Calculated properties

Ta5Ga2Sb (Fmmm), 121Sb Mössbauer spectrum
functional: r2SCAN
δIS (Sb, rel. to InSb): 3.00 mm/s
antimony nuclear quadrupole coupling e²Qq: -5.59 mm/s
principal EFG component Vzz at the Sb site: 12.7 ×10²¹ V/m²
asymmetry parameter of the electric field gradient at Sb: 0.44

LiPb₂SbSe₄ (Imma), recoil-free γ-ray resonance absorption by antimony-121
functional: r²SCAN+rVV10
δIS (Sb, rel. to InSb): -7.27 mm/s
antimony nuclear quadrupole coupling e²Qq: 2.98 mm/s
principal EFG component Vzz at the Sb site: -6.79 ×10²¹ V/m²
asymmetry parameter of the electric field gradient at Sb: 0.08

Yb₃SbBr₃ (Pm3̄m), recoil-free γ-ray resonance absorption by antimony-121
functional: r²SCAN+rVV10
δIS (Sb, rel. to InSb): 1.90 mm/s
antimony nuclear quadrupole coupling e²Qq: 0.00 mm/s

SbCl₃F₂ (antimony trichloride difluoride) (I4̄), recoil-free γ-ray resonance absorption by antimony-121
functional: r²SCAN+rVV10
δIS (Sb, rel. to InSb): 6.02 mm/s
antimony nuclear quadrupole coupling e²Qq: 5.82 mm/s
principal EFG component Vzz at the Sb site: -13.3 ×10²¹ V/m²
asymmetry parameter of the electric field gradient at Sb: 0.89